First-principles data

PET-OMAD-S (machine-learned potential) predicts that Ba₂ZnWO₆ (barium zinc tungstate) (space group Fm3̄m, cubic) (+3.6% biaxial strain in (110), no Poisson relaxation) has an E_strain of 30.59 meV atom⁻¹ and a half-trace of the in-plane stress tensor (compression negative) of 9.308 GPa.
r²SCAN+D3(BJ) predicts that C₁₈H₁₀Cl₂O₂S₂ (space group P1̄, triclinic) (uniaxial strain ∥ [100]: +1.5%) has an E_strain of 0.071 meV atom⁻¹ and a uniaxial stress (tension positive) of 0.143 GPa.
PET-MAD-S 1.6 (machine-learned potential) gives Ga₂In₂Ba (space group I4/mmm, tetragonal) (under biaxial strain of +1.2% in the (110) plane) an E_strain of 2.080 meV atom⁻¹ and a half-trace of the in-plane stress tensor (compression negative) of 1.032 GPa.
PET-OMat-S+D3(BJ) (machine-learned potential) gives Te2Se (space group P63mc) (+3% uniaxial strain along [1-100]) an E_strain of 3.312 meV atom⁻¹ and a uniaxial stress (tension positive) of 1.107 GPa.
PET-OMAD-S (machine-learned potential) predicts that AlGa₂N₂P (space group P3m1, trigonal) (under biaxial strain of -1% in the (112̄0) plane) has an E_strain of 2.313 meV atom⁻¹ and a half-trace of the in-plane stress tensor (compression negative) of -2.741 GPa.
PET-OMat-S+D3(BJ) (machine-learned potential) gives tungstenite (tungsten disulfide) (space group P6₃/mmc, hexagonal) (+2.4% [112̄0]/[11̄00] shear strain) an E_strain of 2.990 meV atom⁻¹ and a shearing stress of 2.245 GPa.
SevenNet-0 (machine-learned potential) predicts that In₃N₂P (space group P3m1, trigonal) (uniaxial strain ∥ [112̄0]: +3%) has an E_strain of 4.182 meV atom⁻¹ and a uniaxial stress (tension positive) of 2.358 GPa.
vdW-DF3-opt2 predicts that Ga4BPAs4 (space group Imm2) (+2% biaxial strain in the (100) plane, other dimensions held) has an E_strain of 8.512 meV atom⁻¹ and a half-trace of the in-plane stress tensor (compression negative) of 3.525 GPa.
PET-MAD-S 1.6 (machine-learned potential) gives CaO (space group P63/mmc) (+1.5% biaxial strain in the (0001) plane, other dimensions held) an E_strain of 5.166 meV atom⁻¹ and a half-trace of the in-plane stress tensor (compression negative) of 3.913 GPa.
MACE-MPA-0 (machine-learned potential) predicts that Cd2GeSe4 (space group I-42m) (+0.8% biaxial strain in the (001) plane) has an E_strain of 0.262 meV atom⁻¹ and a half-trace of the in-plane stress tensor (compression negative) of 0.172 GPa.
LDA predicts that MgHfN2 (space group R-3m) (-1% uniaxial strain along [0001]) has an E_strain of 1.234 meV atom⁻¹ and a uniaxial stress (tension positive) of -3.649 GPa.
rVV10 gives ordered BiSbS₀.₅Se₀.₅Te₂ (space group Cm, monoclinic) (uniaxial strain ∥ [001]: -1%) an E_strain of 0.510 meV atom⁻¹ and a uniaxial stress (tension positive) of -0.504 GPa.
optPBE-vdW gives SnSi7 (space group R3) (+1.5% biaxial strain in the (0001) plane) an E_strain of 3.854 meV atom⁻¹ and a half-trace of the in-plane stress tensor (compression negative) of 2.018 GPa.
PBEsol gives Co₂B (dicobalt boride) (space group I4/mcm, tetragonal) (under biaxial strain of +1.2% in the (001) plane) an E_strain of 3.796 meV atom⁻¹ and a half-trace of the in-plane stress tensor (compression negative) of 5.604 GPa.
SevenNet-0 (machine-learned potential) gives InAgAuPd (space group I4̄m2, tetragonal) (under biaxial strain of -3.6% in the (100) plane) an E_strain of 13.14 meV atom⁻¹ and a half-trace of the in-plane stress tensor (compression negative) of -3.549 GPa.
PET-OMAD-S (machine-learned potential) predicts that RhZr₂Mg (space group P4mm, tetragonal) (uniaxial strain ∥ [110]: +0.5%) has an E_strain of 0.288 meV atom⁻¹ and a uniaxial stress (tension positive) of 0.752 GPa.
r2SCAN predicts that AlGa₂Sb₃ (space group I4̄m2, tetragonal) (under uniaxial strain of +3.6% in the [100] direction, other dimensions fixed) has an E_strain of 11.36 meV atom⁻¹ and a uniaxial stress (tension positive) of 3.414 GPa.
PBEsol gives Al5PBi2Sb2 (space group R3m) (+1.6% biaxial strain in the (0001) plane) an E_strain of 4.896 meV atom⁻¹ and a half-trace of the in-plane stress tensor (compression negative) of 1.692 GPa.
PET-MAD-S 1.6 (machine-learned potential) gives Sc₃Ga₂InN₆ (space group Amm2, orthorhombic) (under biaxial strain of -2% in the (001) plane) an E_strain of 8.015 meV atom⁻¹ and a half-trace of the in-plane stress tensor (compression negative) of -5.100 GPa.
WC gives AuLiH₂ (space group R3̄m, rhombohedral) (uniaxial strain ∥ [0001]: +1.5%) an E_strain of 0.569 meV atom⁻¹ and a uniaxial stress (tension positive) of 1.344 GPa.
PBEsol predicts that chalcopyrite CuBS₂ (under uniaxial strain of +1% in the [110] direction, other dimensions fixed) has an E_strain of 1.030 meV atom⁻¹ and a uniaxial stress (tension positive) of 2.373 GPa.
PBEsol predicts that AgCdHgBSe4 (space group I-4) (+3% uniaxial strain along [100]) has an E_strain of 2.350 meV atom⁻¹ and a uniaxial stress (tension positive) of 1.116 GPa.
r2SCAN gives CdRb₃H₅ (space group I4/mcm, tetragonal) (+2.4% biaxial strain in (001), no Poisson relaxation) an E_strain of 2.282 meV atom⁻¹ and a half-trace of the in-plane stress tensor (compression negative) of 0.675 GPa.
r²SCAN+rVV10 gives ordered MoS₀.₇₅Se₀.₂₅Te (space group P3m1, trigonal) (under biaxial strain of +0.8% in the (0001) plane) an E_strain of 1.776 meV atom⁻¹ and a half-trace of the in-plane stress tensor (compression negative) of 1.567 GPa.